First-principles data

DFT-r2SCAN predicts that YScMnNiIr (space group P21/c) has a cell volume (20 atoms) of 364.0 Å³. MACE-MPA-0 (machine-learned potential) gives Mg2SnGeO6 (space group R3, #146) a cell volume (hexagonal axes) of 327.1 Å³ and a number of atoms in the cell of 30. DFT-r2SCAN predicts that Hf4TaMo3Nb4 (space group I4mm, #107) has a cell volume of 447.1 Å³, a number of formula units Z of 2 and a volume per atom of 18.63 Å³. DFT-PBEsol gives Ta6CuAu (space group P4/mmm) a cell volume of 269.1 Å³ and a number of formula units Z of 2.